DFT results

According to GGA-PBEsol, PbMnY [P6_3/mmc] (on the lattice of ScMnPb) (remark: without LO-TO splitting) has a highest-frequency Γ mode without LO–TO splitting of 218 cm^-1.
At the r2SCAN shifted to the HSE06 gap level, Rb3Sn2S2O8Cl3 [C2/m] shows a refractive index at 589 nm in a direction 22° from the a axis of 1.73, a refractive index n along [010] at λ = 589 nm of 1.79 and a refractive index n for 589 nm light polarised at 28° to the c axis of 1.79.
At the r2SCAN+U level, Mg2CoTa2O8 [C2/c] shows a NN Ta–O separation of 1.83 Å, a NN Mg–O separation of 1.98 Å and a NN Co–O separation of 2.07 Å.
At the r²SCAN level, CrZn2N3 [Cmc2_1] shows a maximum atomic magnetic moment μ_max of 0.94 μB, a saturation magnetisation μ_0M_s of 0.17 T, a magnitude of the spin polarization at the Fermi level of 100 % and a FM stabilisation energy against the most favourable competing order of 18 meV per magnetic atom.
According to r2SCAN+rVV10, CdSrK2P2 [Pmc2_1] has a calculated electronic band gap of 1.0 eV.
At the HSE06+D3(BJ) level, C6H16Cu2N2O12 [P-1] shows a calculated minimum direct band gap of 0.761 eV.
At the r²SCAN level, Ni3Si [I4/mmm] shows a plasma frequency ωp of 5.31 eV, an rms electron group velocity at EF of 4.78 ×10⁵ m/s, a ρ0 × λ of 8.64 ×10⁻¹⁶ Ω m², a minimum unscreened plasma frequency of 4.36 eV, a largest principal plasma frequency of 6.82 eV and a resistivity–mean free path product along the best axis of 5.27 ×10⁻¹⁶ Ω m².
At the r²SCAN level, Zn4SrBa [Immm] shows an avg. Bader vol. (Ba) of 29.1 Å³, an avg. Bader vol. (Sr) of 21.6 Å³ and an avg. Bader vol. (Zn) of 27.3 Å³.